First-principles data

Ni2MnLa in R-3m, rhombohedral | PET-OMat, harmonic, at constant volume, on a structure that the potential relaxed and DFT didn't | harmonic heat capacity at 298 K by a learned potential 94.8 J/(mol K)
Ag5PO4 in P-1, triclinic | PET-MAD, harmonic, at constant volume, on a structure that the potential relaxed and DFT didn't | harmonic heat capacity at 298 K by a learned potential 203 J/(mol K)
Sc2TaC2 in P-3m1 | a learned potential, harmonic, at constant volume, on a structure that the potential relaxed and DFT didn't | harmonic heat capacity at 298 K by a learned potential 94.0 J/(mol K)
YGa3N4 in Cmc21 | PET-MAD, harmonic, at constant volume, on a structure that the potential relaxed and DFT didn't | harmonic heat capacity at 298 K by a learned potential 148.0 J/(mol K)